Simulation summary

Task: estimate the r2SCAN result for non-crystalline B0.54C0.33N0.13 (2.160 g/cc) (remark: a learned potential made the glass).
Answer: DC dielectric constant 11.541

Q: What does r2SCAN give for O2Sr (space group C2/c)?
A: The second-order elastic constant C44 is 27.5 GPa, the second-order elastic constant C55 is 43.4 GPa, the second-order elastic constant C66 is 28.8 GPa, the second-order elastic constant C15 is -5.6 GPa, the second-order elastic constant C25 is -16.1 GPa and the second-order elastic constant C35 is -10.7 GPa.

Q: What does PBEsol give for In3O6V (space group R3) (AFM, alternating (0001) planes)?
A: The crystallographic density Dx is 6.785 g/cm³ and the mean distance to the closest neighbouring atom is 2.046 Å.

Q: What does r2SCAN with HSE06 band edges give for a Bi(Ga) center in GaInO4Zn (space group R3m) (remark: further charges may be stable)?
A: The luminescence band width at 300 K for capture of a hole by the defect with charge 0 is 0.55 eV.

Q: What does r2SCAN+rVV10 give for La2Te5 (space group Cmcm)?
A: The density of states at the Fermi energy including spin-orbit interaction is 0.18 per eV per atom.

Q: What does r2SCAN+rVV10 give for MgMnTe2 (space group P-4m2) (T = 300 K)?
A: The lattice thermal conductivity κL of an individual 100 nm crystallite along the a axis is 4.2 W/mK, the κL ∥ b (within one 100 nm grain) is 4.2 W/mK and the κL along c in a single 100 nm grain is 3.9 W/mK.

Task: estimate the r2SCAN+U shifted to the HSE06 gap result for NiO9P2Ta (space group Pnma).
Answer: theoretical E_onset − Eg 0.00 eV, photon energy at which the direct absorption coefficient reaches 10 μm⁻¹ 2.43 eV, direct absorption coefficient at 589 nm 9.1 per μm and ideal solar cell efficiency for a 0.5 μm thick absorber with direct absorption only 29.7 %

Task: estimate the Stillinger-Weber (force field) result for Cd2ZnS3 (space group P63mc) (remark: without LO-TO splitting).
Answer: highest phonon wavenumber at q = 0 (without LO–TO splitting) 443 cm⁻¹

Task: estimate the SevenNet-0 (machine-learned potential) result for Ge5Se7 (space group C2/m) (uniaxial [100] strain of +2%).
Answer: mean atomic volume 26.0 Å3/atom

Q: What does r2SCAN+rVV10 give for Br2CdSSn (space group Cmcm)?
A: The occupied S 3p band centre relative to the VBM is -2.37 eV, the 4p orbital population per Br atom (occupied states) is 5.5 and the occupied Br 4p band centre relative to the VBM is -2.45 eV.

Task: estimate the r2SCAN-L result for Sr3TiSn2O9 (space group P-3m1).
Answer: theoretical Eg 3.14 eV

Q: What does PBEsol give for InNp2Rh2 (space group P4/mbm)?
A: The unit-cell parameter a is 7.468 Å, the lattice parameter c is 3.562 Å, the crystallographic density Dx is 13.28 g/cm³ and the mean distance to the closest neighbouring atom is 2.774 Å.